First-principles data

At the r2SCAN+rVV10 level, monoclinic manganese niobium sulfide (MnNbS5) (No. 11) shows a normalized volume derivative of the magnetic moment, (V/M)(dM/dV) of 0.19 and a K of 29.5 GPa. At the r²SCAN level, tetragonal intermetallic Fe4CuZn4 (No. 139) shows a normalized volume derivative of the magnetic moment, (V/M)(dM/dV) of 0.56. According to r²SCAN, tetragonal intermetallic Ta2NbFe3 (No. 123) has a normalized volume derivative of the magnetic moment, (V/M)(dM/dV) of 2.72 and a K of 199 GPa. According to r²SCAN, rhombohedral intermetallic Y2HfFe9 (No. 166) has a normalized volume derivative of the magnetic moment, (V/M)(dM/dV) of 0.82 and a K of 119 GPa. According to r²SCAN, orthorhombic intermetallic Ba4In3Sn (No. 25) has a normalized volume derivative of the magnetic moment, (V/M)(dM/dV) of 0.06 and a K of 24.9 GPa. At the r²SCAN level, cubic manganese aluminum silicide (Mn4Al13Si4) (No. 216) shows a normalized volume derivative of the magnetic moment, (V/M)(dM/dV) of 6.02 and a K of 104 GPa. According to r²SCAN, monoclinic intermetallic V2Ni8Rh (No. 12) has a normalized volume derivative of the magnetic moment, (V/M)(dM/dV) of 4.25 and a K of 228 GPa. At the r²SCAN level, orthorhombic calcium iron boride (Ca2Fe5B4) (No. 69) shows a normalized volume derivative of the magnetic moment, (V/M)(dM/dV) of 2.47 and a K of 118 GPa. According to r²SCAN, tetragonal intermetallic Ti4VFe3 (No. 123) has a normalized volume derivative of the magnetic moment, (V/M)(dM/dV) of 2.71 and a K of 171 GPa. At the r²SCAN level, monoclinic palladium fluoride (Pd2F5) (No. 15) shows a normalized volume derivative of the magnetic moment, (V/M)(dM/dV) of -0.21 and a K of 63.3 GPa. According to r²SCAN, Ta3Nb4Co6 (R-3m) has a normalized volume derivative of the magnetic moment, (V/M)(dM/dV) of 7.35 and a K of 176 GPa. According to r²SCAN, BiVS2 (P-1) has a normalized volume derivative of the magnetic moment, (V/M)(dM/dV) of 0.67 and a K of 59.0 GPa. According to r²SCAN, tetragonal intermetallic Pt2CoAl (No. 139) has a normalized volume derivative of the magnetic moment, (V/M)(dM/dV) of 0.52 and a K of 216 GPa. According to r²SCAN, cubic intermetallic Y2NiRu (No. 225) has a normalized volume derivative of the magnetic moment, (V/M)(dM/dV) of 4.36 and a K of 100 GPa. At the r²SCAN level, tetragonal calcium nickel ruthenium phosphide (CaNiRuP2) (No. 119) shows a normalized volume derivative of the magnetic moment, (V/M)(dM/dV) of 3.74 and a K of 103 GPa. According to r²SCAN, tetragonal intermetallic VPt2Ag (No. 123) has a normalized volume derivative of the magnetic moment, (V/M)(dM/dV) of 2.95 and a K of 177 GPa. According to r²SCAN, Ni3Pt3Ga2 (Pmmm) has a normalized volume derivative of the magnetic moment, (V/M)(dM/dV) of 1.20 and a K of 215 GPa. According to r²SCAN, orthorhombic intermetallic V2Rh3Pd (No. 65) has a normalized volume derivative of the magnetic moment, (V/M)(dM/dV) of 4.17 and a K of 240 GPa. At the r²SCAN level, orthorhombic intermetallic EuPtCd (No. 62) shows a normalized volume derivative of the magnetic moment, (V/M)(dM/dV) of 0.04 and a K of 76.0 GPa. According to r²SCAN, hexagonal zirconium cobalt aluminum silicide (Zr3CoAl3Si2) (No. 189) has a normalized volume derivative of the magnetic moment, (V/M)(dM/dV) of 1.40 and a K of 136 GPa. According to r²SCAN, tetragonal scandium chromium iridium boride (Sc2CrIr5B2) (No. 127) has a normalized volume derivative of the magnetic moment, (V/M)(dM/dV) of 0.95 and a K of 244 GPa. According to r²SCAN, trigonal vanadium gallium carbide (V10Ga6C) (No. 162) has a normalized volume derivative of the magnetic moment, (V/M)(dM/dV) of 6.10 and a K of 161 GPa. At the r²SCAN level, tetragonal yttrium iron ruthenium silicide (YFeRuSi2) (No. 119) shows a normalized volume derivative of the magnetic moment, (V/M)(dM/dV) of 1.14 and a K of 148 GPa. At the r2SCAN+U level, NiNbO4 (C2/m) shows a normalized volume derivative of the magnetic moment, (V/M)(dM/dV) of 2.29. At the r²SCAN level, trigonal intermetallic Ta3Mn8In (No. 156) shows a normalized volume derivative of the magnetic moment, (V/M)(dM/dV) of 2.22 and a K of 103 GPa. According to r²SCAN, trigonal AlBaO8P2 (No. 164) has a normalized volume derivative of the magnetic moment, (V/M)(dM/dV) of 0.15 and a K of 73.8 GPa. According to r²SCAN, tetragonal intermetallic CoNi3 (No. 123) has a normalized volume derivative of the magnetic moment, (V/M)(dM/dV) of 0.62. At the r²SCAN level, tetragonal intermetallic Fe3Co (No. 123) shows a normalized volume derivative of the magnetic moment, (V/M)(dM/dV) of 0.47. According to r²SCAN, tetragonal zirconium copper silicide (Zr4CuSi) (No. 124) has a normalized volume derivative of the magnetic moment, (V/M)(dM/dV) of 4.83 and a K of 119 GPa. At the r²SCAN level, SrMgPdGa (R3m) shows a normalized volume derivative of the magnetic moment, (V/M)(dM/dV) of 1.56 and a K of 44.0 GPa. According to r²SCAN, tetragonal intermetallic MnFe7 (No. 139) has a normalized volume derivative of the magnetic moment, (V/M)(dM/dV) of 0.46 and a K of 165 GPa. According to r²SCAN, orthorhombic yttrium zinc silicide (Y4ZnSi3) (No. 25) has a normalized volume derivative of the magnetic moment, (V/M)(dM/dV) of -0.82 and a K of 84.0 GPa.